Calculated properties

La3AlO6 (Cmc21) was studied in r²SCAN, where its lattice thermal conductivity along the a axis at 300 K from the Boltzmann transport equation with r2SCAN equals 2.91 W m-1 K-1, its lattice thermal conductivity along the b axis at 300 K (BTE, r2SCAN) equals 2.29 W m-1 K-1, its c-axis lattice thermal conductivity at 300 K from the Boltzmann transport equation with r2SCAN equals 4.10 W m-1 K-1, its Λ_50 at 300 K (phonon BTE, r2SCAN) equals 40.0 nm, its isotope-pure κ_ph at T = 300 K, averaged over directions (BTE, r2SCAN) equals 3.10 W m-1 K-1 and its four-phonon (4ph) share of scattering among the phonons responsible for heat transport at 300 K from the Peierls–Boltzmann equation in r2SCAN equals 6.9 %. O7Ti2Zn3 (Cmc21, No. 36) was studied in r²SCAN, where its lattice thermal conductivity along the a axis at 300 K from the Boltzmann transport equation with r2SCAN equals 2.70 W m-1 K-1, its lattice thermal conductivity along the b axis at 300 K (BTE, r2SCAN) equals 3.03 W m-1 K-1, its c-axis lattice thermal conductivity at 300 K from the Boltzmann transport equation with r2SCAN equals 2.97 W m-1 K-1, its Λ_50 at 300 K (phonon BTE, r2SCAN) equals 16.4 nm, its isotope-pure κ_ph at T = 300 K, averaged over directions (BTE, r2SCAN) equals 2.91 W m-1 K-1 and its four-phonon (4ph) share of scattering among the phonons responsible for heat transport at 300 K from the Peierls–Boltzmann equation in r2SCAN equals 12.0 %. Within r²SCAN, AlFeN2 (P-4m2, No. 115) (remark: without scattering by spins) is found to have a lattice thermal conductivity along the a axis at 300 K from the Boltzmann transport equation with r2SCAN of 86.36 W m-1 K-1, a lattice thermal conductivity along the b axis at 300 K (BTE, r2SCAN) of 86.36 W m-1 K-1, a c-axis lattice thermal conductivity at 300 K from the Boltzmann transport equation with r2SCAN of 51.33 W m-1 K-1, an isotope-pure κ_ph at T = 300 K, averaged over directions (BTE, r2SCAN) of 76.01 W m-1 K-1 and a LTC in the direction of easiest heat flow at 300 K from the phonon Boltzmann equation at the r2SCAN level of 86.36 W m-1 K-1. O6SSc2 (P212121, No. 19) was studied in r²SCAN, where its lattice thermal conductivity along the a axis at 300 K from the Boltzmann transport equation with r2SCAN equals 5.51 W m-1 K-1, its lattice thermal conductivity along the b axis at 300 K (BTE, r2SCAN) equals 4.95 W m-1 K-1, its c-axis lattice thermal conductivity at 300 K from the Boltzmann transport equation with r2SCAN equals 5.38 W m-1 K-1, its Λ_50 at 300 K (phonon BTE, r2SCAN) equals 30.0 nm, its isotope-pure κ_ph at T = 300 K, averaged over directions (BTE, r2SCAN) equals 5.29 W m-1 K-1 and its four-phonon (4ph) share of scattering among the phonons responsible for heat transport at 300 K from the Peierls–Boltzmann equation in r2SCAN equals 3.1 %. AgBO4Zn2 (I-42m, No. 121) was studied in r²SCAN, where its lattice thermal conductivity along the a axis at 300 K from the Boltzmann transport equation with r2SCAN equals 7.15 W m-1 K-1, its lattice thermal conductivity along the b axis at 300 K (BTE, r2SCAN) equals 7.15 W m-1 K-1, its c-axis lattice thermal conductivity at 300 K from the Boltzmann transport equation with r2SCAN equals 5.25 W m-1 K-1, its Λ_50 at 300 K (phonon BTE, r2SCAN) equals 38.8 nm, its isotope-pure κ_ph at T = 300 K, averaged over directions (BTE, r2SCAN) equals 6.69 W m-1 K-1 and its four-phonon (4ph) share of scattering among the phonons responsible for heat transport at 300 K from the Peierls–Boltzmann equation in r2SCAN equals 14.5 %. Within r²SCAN, clinoenstatite (magnesium metasilicate) (P21/c, No. 14) is found to have a lattice thermal conductivity along the a axis at 300 K from the Boltzmann transport equation with r2SCAN of 8.28 W m-1 K-1, a lattice thermal conductivity along the b axis at 300 K (BTE, r2SCAN) of 7.95 W m-1 K-1, a c-axis lattice thermal conductivity at 300 K from the Boltzmann transport equation with r2SCAN of 11.31 W m-1 K-1, a Λ_50 at 300 K (phonon BTE, r2SCAN) of 39.3 nm, an isotope-pure κ_ph at T = 300 K, averaged over directions (BTE, r2SCAN) of 8.96 W m-1 K-1 and a four-phonon (4ph) share of scattering among the phonons responsible for heat transport at 300 K from the Peierls–Boltzmann equation in r2SCAN of 5.9 %. Measurements on MgSiO3 (enstatite, Pbca) find a thermal conductivity of 4.34 W/(m K) (293 K). Within r²SCAN, GaHo3O6 (Cmc21, No. 36) is found to have a lattice thermal conductivity along the a axis at 300 K from the Boltzmann transport equation with r2SCAN of 5.55 W m-1 K-1, a lattice thermal conductivity along the b axis at 300 K (BTE, r2SCAN) of 4.81 W m-1 K-1, a c-axis lattice thermal conductivity at 300 K from the Boltzmann transport equation with r2SCAN of 7.51 W m-1 K-1, a Λ_50 at 300 K (phonon BTE, r2SCAN) of 67.2 nm, an isotope-pure κ_ph at T = 300 K, averaged over directions (BTE, r2SCAN) of 5.96 W m-1 K-1 and a four-phonon (4ph) share of scattering among the phonons responsible for heat transport at 300 K from the Peierls–Boltzmann equation in r2SCAN of 6.0 %. MoSeTe (P-3m1, No. 164) was studied in r2SCAN+D4, where its lattice thermal conductivity along the a axis at 300 K from the Boltzmann transport equation with r2SCAN equals 31.88 W m-1 K-1, its lattice thermal conductivity along the b axis at 300 K (BTE, r2SCAN) equals 31.88 W m-1 K-1, its c-axis lattice thermal conductivity at 300 K from the Boltzmann transport equation with r2SCAN equals 1.48 W m-1 K-1, its four-phonon (4ph) share of scattering among the phonons responsible for heat transport at 300 K from the Peierls–Boltzmann equation in r2SCAN equals 2.0 %, its Λ_50 at 300 K (phonon BTE, r2SCAN) equals 111.1 nm and its isotope-pure κ_ph at T = 300 K, averaged over directions (BTE, r2SCAN) equals 23.36 W m-1 K-1. Within r²SCAN, Ag2GaInS4 (I-4, No. 82) is found to have a lattice thermal conductivity along the a axis at 300 K from the Boltzmann transport equation with r2SCAN of 0.86 W m-1 K-1, a lattice thermal conductivity along the b axis at 300 K (BTE, r2SCAN) of 0.86 W m-1 K-1, a c-axis lattice thermal conductivity at 300 K from the Boltzmann transport equation with r2SCAN of 0.76 W m-1 K-1, a Λ_50 at 300 K (phonon BTE, r2SCAN) of 16.1 nm, an isotope-pure κ_ph at T = 300 K, averaged over directions (BTE, r2SCAN) of 0.83 W m-1 K-1 and a four-phonon (4ph) share of scattering among the phonons responsible for heat transport at 300 K from the Peierls–Boltzmann equation in r2SCAN of 33.6 %.